First-principles data

| Formula | Symmetry | System | Method | Smallest direct quasiparticle gap from G0W0 on top of HSE06, including SOC [eV] | Smallest vertical gap relative to the band gap Eg, both from HSE06-based G₀W₀ with spin-orbit effects included [eV] |
|---|---|---|---|---|---|
| SiSeS | P2_1/c | start: HSE06 | G0W0 from HSE06 (with r²SCAN's spin-orbit coupling added) | 4.73 | 0.05 |